{"formula": "YBiO₃", "sg": "R3c", "case": "point defect V(O), optimal growth conditions for forming the defect", "xc": "r2SCAN with HSE06 band edges", "remark": "further charges may be stable", "formation energy with Fermi level in mid gap [eV]": 1.72}
{"formula": "RbYS₂", "sg": "R3̄m", "case": "point defect V(Rb), optimal growth conditions for forming the defect", "xc": "r2SCAN+rVV10 with HSE06 band edges", "formation energy with Fermi level in mid gap [eV]": -0.04}
{"formula": "LaMg₃Bi₃", "sg": "R3̄", "case": "point defect La(Mg), optimal growth conditions for forming the defect", "xc": "r2SCAN+rVV10 with HSE06 band edges", "formation energy with Fermi level in mid gap [eV]": 1.84}
{"formula": "In₂AsP", "sg": "I4̄2d", "case": "point defect P(In), optimal growth conditions for forming the defect", "xc": "r2SCAN+rVV10 with HSE06 band edges", "formation energy with Fermi level in mid gap [eV]": 1.41}
{"formula": "BiGaTe", "sg": "Cm", "case": "point defect Sb(Te), Wyckoff 2a (0.25, 0, 0.68), at the chemical potential limit that most favors the defect", "xc": "r2SCAN+rVV10 with HSE06 band edges", "formation energy with Fermi level in mid gap [eV]": 0.41}
{"formula": "CaGa2P2", "sg": "P63/mmc", "case": "S on P's site, in the growth that favours it most", "xc": "r2SCAN with HSE06 band edges", "formation energy with Fermi level in mid gap [eV]": 2.07}
{"formula": "Ca3AlP3", "sg": "Pnma", "case": "interstitial H, in the growth that favours it most", "xc": "r2SCAN with HSE06 band edges", "formation energy with Fermi level in mid gap [eV]": 0.97}
{"formula": "orthorhombic inverse perovskite Ca₃SiO", "sg": "Pnma", "case": "point defect F(O), optimal growth conditions for forming the defect", "xc": "r2SCAN with HSE06 band edges", "remark": "further charges may be stable", "formation energy with Fermi level in mid gap [eV]": 0.54}
{"formula": "RbH₂PO₃", "sg": "P2₁/c", "case": "point defect Ba(Rb), 4e site (0.05, 0.02, 0.23), in equilibrium with the decomposition products of the host", "xc": "r2SCAN with HSE06 band edges", "formation energy with Fermi level in mid gap [eV]": 0.74}
{"formula": "Ba₂GeSb₄S₁₀", "sg": "P4₂/mbc", "case": "point defect Hᵢ, optimal growth conditions for forming the defect", "xc": "r2SCAN+rVV10 with HSE06 band edges", "remark": "further charges may be stable", "formation energy with Fermi level in mid gap [eV]": 0.81}
{"formula": "Sc₂Se₃", "sg": "C2/m", "case": "point defect O(Se), Wyckoff position 4i (0.26, 0, 0.75), at the chemical potential limit that most favours the defect", "xc": "r2SCAN with HSE06 band edges", "formation energy with Fermi level in mid gap [eV]": 0.83}
{"formula": "BaYCuSe₃", "sg": "Cmcm", "case": "point defect Ba(Y), optimal growth conditions for forming the defect", "xc": "r2SCAN+rVV10 with HSE06 band edges", "formation energy with Fermi level in mid gap [eV]": 1.00}
{"formula": "NbS₃", "sg": "P2₁/c", "case": "point defect V(Nb), Wyckoff position 4e (0.35, 0.64, 0.32), at the chemical potential limit most favorable to the defect", "xc": "r2SCAN+rVV10 with HSE06 band edges", "remark": "further charges may be stable", "formation energy with Fermi level in mid gap [eV]": 0.81}
{"formula": "Ag₂InGaTe₄", "sg": "I4̄", "case": "point defect Si(Ga), optimal growth conditions for forming the defect", "xc": "r2SCAN+rVV10 with HSE06 band edges", "formation energy with Fermi level in mid gap [eV]": 0.57}
{"formula": "Bi₂WO₆", "sg": "Pca2₁", "case": "point defect F(O), Wyckoff 4a (0.07, 0.14, 0.61), at the chemical potential limit that most favors the defect", "xc": "r2SCAN with HSE06 band edges", "formation energy with Fermi level in mid gap [eV]": -0.86}
{"formula": "scheelite-type RbIO₄", "case": "point defect F(O), chemical potentials set by the host's decomposition products", "xc": "r2SCAN with HSE06 band edges", "formation energy with Fermi level in mid gap [eV]": 0.73}
{"formula": "Cu₂CdGeTeS₃", "sg": "Cm", "case": "point defect Fe(Cu), optimal growth conditions for forming the defect", "xc": "r2SCAN with HSE06 band edges", "formation energy with Fermi level in mid gap [eV]": 0.55}
{"formula": "YSbS3", "sg": "P21/m", "case": "N on S's site, site 2e at 0.46 0.25 0.33, in the growth that favours it most", "xc": "r2SCAN+rVV10 with HSE06 band edges", "formation energy with Fermi level in mid gap [eV]": 2.39}
{"formula": "Bi₂Mg₄O₉", "sg": "P3̄c1", "case": "point defect V(O), 12g, (x, y, z) = (0.03, 0.37, 0.92), μi fixed by the compound's decomposition phases", "xc": "r2SCAN with HSE06 band edges", "remark": "further charges may be stable", "formation energy with Fermi level in mid gap [eV]": 1.39}
{"formula": "CaBi₂O₄", "sg": "C2/c", "case": "point defect Cl(O), Wyckoff position 8f (0.1, 0.06, 0.28), at the chemical potential limit most favorable to the defect", "xc": "r2SCAN with HSE06 band edges", "formation energy with Fermi level in mid gap [eV]": 0.84}
{"formula": "Ag₂SnSe₃", "sg": "Imm2", "case": "point defect V(Ag), optimal growth conditions for forming the defect", "xc": "r2SCAN+rVV10 with HSE06 band edges", "formation energy with Fermi level in mid gap [eV]": 0.45}
{"formula": "MoO₃-II", "sg": "P2₁/m", "case": "point defect Cl(O), 2e site (0.23, 0.25, 0.45), in equilibrium with the decomposition products of the host", "xc": "r2SCAN+rVV10 with HSE06 band edges", "remark": "further charges may be stable", "formation energy with Fermi level in mid gap [eV]": 1.32}
{"formula": "Ba₂ZnF₆", "sg": "I4/mmm", "case": "point defect V(Ba), optimal growth conditions for forming the defect", "xc": "r2SCAN with HSE06 band edges", "remark": "further charges may be stable", "formation energy with Fermi level in mid gap [eV]": -2.08}
{"formula": "CsMgH3", "sg": "R-3m", "case": "Mg vacancy, site 6c at 0 0 0.38, in equilibrium with the phases into which the crystal would decompose", "xc": "r2SCAN with HSE06 band edges", "formation energy with Fermi level in mid gap [eV]": 2.08}